F-43m InP(110) on R-3m SrZrN2(10-14) was studied in r²SCAN+rVV10 with HSE06 band edges, where its ΔE_v (film relative to the substrate) equals -0.351 eV and its ΔE_c (film relative to the substrate) equals -0.117 eV.
Within r²SCAN+rVV10, Nb2CSb2 (R-3m, rhombohedral) (remark: elastically unstable) is found to have an elastic modulus c11 of 185 GPa, an elastic modulus c12 of 74.5 GPa, an elastic modulus c13 of 18.2 GPa, an elastic modulus c33 of 55.7 GPa, an elastic modulus c44 of -1.0 GPa and an elastic modulus c14 of -1.2 GPa.